DFT results

AlTa₂C (Cm, monoclinic)
functional: PET-MAD-S 1.6 (machine-learned potential)
cell volume (Z = 2): 114.3 Å³
volume per atom: 14.29 Å³

Ir2PbGe (P-6m2)
functional: rev-vdW-DF2
cell volume V (4 atoms): 77.53 Å³

TaTiSi₂ (P2₁/m, monoclinic)
functional: PBEsol
unit cell volume: 117.8 Å³
number of formula units Z: 2

Al₅CuIrLa (Imm2, orthorhombic)
functional: r²SCAN
cell volume: 288.5 Å³
number of atoms in the cell: 16

Ga₅InBSb₇ (R3m, rhombohedral)
functional: PET-OMat-S+D3(BJ) (machine-learned potential)
volume of the conventional unit cell (hexagonal axes): 1177 Å³
number of formula units Z: 3

CdZn2(CN2)3 (F222)
functional: r²SCAN+rVV10
volume of the unit cell (48 atoms): 668.6 Å³
volume per atom: 13.93 Å³

beta-cristobalite SiO₂ (I4̄2d, tetragonal)
functional: TM
unit cell volume (Z = 4): 172.3 Å³

Sn₂YAl (I4/mmm, tetragonal)
functional: r²SCAN
unit cell volume: 188.7 Å³
number of atoms in the cell: 8